Formula & Symmetry & System & Functional & Remark & Result \\
\hline
Mn$_2$PrSiGe & No. 63 & - & GGA-PBEsol & - & D(E) averaged from about 0.2 eV below to about 0.2 eV above E$_F$ 1.436 states/eV per atom; near-E$_F$ spin polarization 62.85 %; highest spin moment of any atom 1.780 μ_B \\
Al$_4$PN$_3$ & No. 215 & - & PET-MAD-S 1.6 (machine-learned potential) & - & polycrystalline P-wave velocity 10.10 km s⁻¹; v$_t$ (polycrystal) 5.826 km s⁻¹; Θ$_D$ (elastic) 827.5 K \\
Cs2Rb3Br5 & C2/m & Sr on Rb's site, site 2a at 0 0 0, in the growth that favours it most & r2SCAN+rVV10 with HSE06 band edges & - & formation energy at the VBM for charge state +1 -4.61 eV; formation energy at the VBM for charge state 0 0.38 eV \\
BiYF$_6$ & No. 225 & - & r²SCAN & - & energy offset between the first and second valence bands 1.73 eV \\
AlHf$_2$B$_6$ & No. 191 & - & r²SCAN & - & Re(ε) at 633 nm 5.4; absorptive part ε$_2$ of the complex permittivity for 633 nm light 18 \\
AgRbH$_2$Br$_4$ & No. 23 & - & r2SCAN+rVV10 & - & main component V$_{zz}$ of the EFG tensor at Rb 2.44 ×10²¹ V/m²; EFG asymmetry parameter η at the Rb site 0.29; Rb NQCC (absolute value) 7.87 MHz; highest ν$_{NQR}$(Rb) 3.99 MHz; main component V$_{zz}$ of the EFG tensor at Ag 6.83 ×10²¹ V/m²; EFG asymmetry parameter η at the Ag site 0.51 \\
SnIn$_2$Rh$_2$ & No. 127 & - & r²SCAN & - & interband ε$_2$ at 0.5 eV 27; interband ε$_2$ at 0.75 eV 24; interband ε$_2$ at 1 eV 21; interband ε$_2$ at 1.25 eV 25; interband ε$_2$ at 1.5 eV 24; interband ε$_2$ at 2 eV 18 \\
Au4Be3 & I4/mmm & - & r²SCAN & - & density of states at the Fermi energy including spin-orbit interaction 0.21 per eV per atom \\
C19H17N & P21 & - & r2SCAN+rVV10 & - & stiffness matrix element C$_{11}$ 15.8 GPa; stiffness matrix element C$_{12}$ 9.4 GPa; stiffness matrix element C$_{13}$ 9.0 GPa; stiffness matrix element C$_{22}$ 12.0 GPa; stiffness matrix element C$_{23}$ 9.9 GPa; stiffness matrix element C$_{33}$ 12.4 GPa \\
InMgSc & No. 194 & - & r²SCAN & - & bulk modulus (K) 62.4 GPa \\
Ba2Al2O5 & Imma & Ti on Al's site, site 4a at 0 0 0, in the growth that favours it most & r2SCAN with HSE06 band edges & The perfect crystal gains by a distortion that a defect or a carrier set off in another calculation, so it is probably unstable at 0 K, and these numbers are for the undistorted form; Its formation energy is below zero at every Fermi level, so either the crystal takes up this defect in bulk, or a competing phase that would limit it isn't listed & formation energy ΔE$_f$ with the Fermi level at the center of the bandgap -1.89 eV \\
YAP (yttrium orthoaluminate) & - & $\mathrm{Zr_{Y}}$ defect & HSE & - & PL FWHM (300 K, hole capture, initial charge 0) 0.70 eV \\
WErC$_2$ & No. 62 & - & r2SCAN with spin–orbit coupling & The undoped crystal's own electrons and holes change the coefficient by 10 μV/K or more up to 10²¹ per cm³ at 300 K, up to 10²¹ at 600 K and up to 10²¹ at 900 K, and the second set's often at heavier doping and lower temperature too. Those values, of which some even have their sign reversed, hang on the overlap, and on giving electrons and holes the same relaxation time. r2SCAN can close a real gap & S$_{undoped}$(300 K) with DOS scattering 9 μV K⁻¹; S$_{undoped}$(600 K) with DOS scattering 13 μV K⁻¹; S$_{undoped}$(900 K) with DOS scattering 11 μV K⁻¹ \\
Cu$_2$RbBr$_3$ & No. 63 & - & r2SCAN+rVV10 and r2SCAN & - & strongest infrared line wavenumber 142 cm-1; infrared intensity I$_{IR}$ of the strongest IR-active phonon 40.9 km/mol; sum of IR intensities 267 km/mol; max. polar LO freq. 222 cm-1 \\
hexagonal Ti$_2$AlC(0001)/hexagonal GaN(10$\bar{1}$0) & - & - & r2SCAN+rVV10 & this method failed a lab check: work of separation & separation work 4.02 J/m² \\
ZrNbPd & P4/nmm & - & r²SCAN & - & reflectivity (450 nm) 54 %; reflectivity (550 nm) 55 %; reflectivity (633 nm) 57 %; reflectivity (650 nm) 57 % \\